First-principles data

r2SCAN+U predicts that Y₂MoO₅ (yttrium molybdenum oxide) (Pnma) has a net moment of 0.25 μB per atom.
r2SCAN gives Ti3PtN (Pm-3m) a net moment of 0.00 μB per atom.
r2SCAN0 predicts that GaMo₄S₈ (gallium molybdenum sulfide) (F4̄3m) has a net moment of 0.08 μB per atom.
r2SCAN gives Ca₂CoRu₃Ge₄ (calcium cobalt ruthenium germanide) (P4̄m2) a net moment of 0.00 μB per atom.
PBEsol gives Mn₃FeAl₄ intermetallic (P4/mmm) (-1.5% equibiaxial strain in (110)) a net moment of 0.76 μB per atom.
r2SCAN gives Nb2AuAl3 (P4/mmm) a net moment of 0.00 μB per atom.
r2SCAN predicts that Fe3Al4Ge (P4/nmm) has a net moment of 0.00 μB per atom.
r2SCAN gives Zr₈O₂N₇ (R3̄m) a net moment of 0.00 μB per atom.
r2SCAN gives NbRuB₃ (niobium ruthenium boride) (Cmcm) a net moment of 0.00 μB per atom.
r2SCAN+U predicts that Cr₃B₇O₁₃F (F4̄3c) has a net moment of 0.00 μB per atom.
r2SCAN predicts that LiMoN2 (P63/mmc) (remark: the magnetic order is undecided) has a net moment of 0.07 μB per atom.
r2SCAN+rVV10 predicts that CsK2Np3S8 (Pc) has a net moment of 0.57 μB per atom.
r2SCAN+U gives EuNp(PO₄)₂ (P1̄) a net moment of 0.83 μB per atom.
r2SCAN+U predicts that Cu₂MnO₄ (copper manganese oxide) (Fddd) has a net moment of 0.71 μB per atom.
LDA gives RuAlCl₆ (ruthenium aluminum chloride) (R3̄m) (ε = +2% along [0001], all other strain components zero) (remark: not the ground state) a net moment of 0.00 μB per atom.
r2SCANh predicts that BaMg₂ intermetallic (P6₃/mmc) has a net moment of 0.00 μB per atom.
PBEsol gives the (112̄0) surface of La₂FePdO₆ (lanthanum iron palladium oxide) (R3̄) (11.3 Å slab) (remark: not the ground state) a net moment of 0.40 μB per atom.
r2SCAN-L predicts that PtCuF4 (Immm) has a net moment of 0.09 μB per atom.
r2SCAN+rVV10 gives η-MgZn2 (P63/mmc) a net moment of 0.00 μB per atom.
r2SCAN predicts that In3SnO6 (R-3) has a net moment of 0.00 μB per atom.
r2SCAN+U gives MgNiP₂O₇ (P2₁/c) a net moment of 0.00 μB per atom.
r2SCAN+rVV10 predicts that Zn₃Bi intermetallic (P3̄) has a net moment of 0.00 μB per atom.
r2SCAN predicts that BaCr₂Te₄ (barium chromium telluride) (R3̄m) (remark: the magnetic order is undecided) has a net moment of 0.86 μB per atom.
r2SCAN+rVV10 predicts that InMo₃S₃ (indium molybdenum sulfide) (P6₃/m) has a net moment of 0.00 μB per atom.
r2SCAN+rVV10 predicts that K2NpGeSe4 (P2/m) has a net moment of 0.00 μB per atom.
r2SCAN predicts that TiNi₁₄Sb (titanium nickel antimonide) (P4/mmm) has a net moment of 0.42 μB per atom.
r2SCAN gives ZrMnAl (Amm2) a net moment of 0.38 μB per atom.
r2SCAN gives CuZnTiO₄ (copper zinc titanium oxide) (Imma) a net moment of 0.00 μB per atom.
r2SCAN predicts that Nb₄₈Si₁₅As (P1) has a net moment of 0.00 μB per atom.
r2SCAN gives Rb₂Pu₃O₈(SeO₃)₂ (P1̄) a net moment of 0.29 μB per atom.
r2SCAN+rVV10 predicts that GaNbMoO₇ (gallium niobium molybdenum oxide) (P2₁/c) has a net moment of 0.00 μB per atom.
r2SCAN gives FeCo₇Ni₂ intermetallic (P1̄) a net moment of 1.70 μB per atom.